DFT results

orthorhombic B2IrV2 (Pnnm, No. 58), dilute N_{B}; r²SCAN; enthalpy of solution at saturation: 3.25 eV; change in volume on solute incorporation: 1.2 Å³ per solute atom
KHgZnF6 (P-31c); r²SCAN; ωp: 0.42 eV; root mean square (RMS) electron velocity on the Fermi surface: 0.50 ×10⁵ m/s; interconnect figure of merit ρλ: 164 ×10⁻¹⁶ Ω m²; ħω_p,min: 0.08 eV; plasma frequency along the direction where it is highest: 0.51 eV; ρλ along the most favorable axis: 113 ×10⁻¹⁶ Ω m²
rhombohedral CoLa2Ni3 (R-3m, No. 166); r²SCAN; worst-axis ρ0λ: 19.1 ×10⁻¹⁶ Ω m²
tetragonal Fe4Ge6Zr (I-42m, No. 121); r²SCAN; magnetic moment per atom: 0.0 μB per atom
monoclinic BaO5Sn2 (C2/m, No. 12); r²SCAN; formation energy from the elements: -2.1 eV per atom
cubic Al(110)/monoclinic Cu2SnS3(010); r²SCAN+rVV10; shortest film–substrate distance: 2.27 Å; potential step due to the interface dipole: -1.06 eV
tetragonal MnPt3Zn2 (P4/mmm, No. 123); r²SCAN (remark: metallic, and in good metals electrons carry most of the heat); B/G ratio: 2.59; longitudinal elastic wave velocity (vl): 4.41 km/s; transverse speed of sound: 2.23 km/s; mean sound speed: 2.50 km/s; T_Debye: 306 K; minimum phonon thermal conductivity: 0.84 W m⁻¹ K⁻¹
tetragonal CuInNi2 (I4/mmm, No. 139); GGA-PBEsol; mean density of states in a window of roughly ±0.2 eV centred on EF: 0.366 states/eV per atom; average band velocity magnitude at EF: 6.623 10⁵ m/s; Hill-averaged shear modulus GH: 60.22 GPa; modulus of elasticity (Hill average): 161.1 GPa; second-order elastic constant C11: 222.6 GPa; second-order elastic constant C12: 124.3 GPa